Calculated properties

orthorhombic Rb$_2$O$_2$ (space group Immm, orthorhombic) | r²SCAN | unit cell volume 177.2 Å³ | number of formula units Z 2
rhombohedral Ni$_2$PtFe (space group R$\bar{3}$m, rhombohedral) | GGA-PBEsol | conventional cell volume (hexagonal axes, Z = 3) 145.0 Å³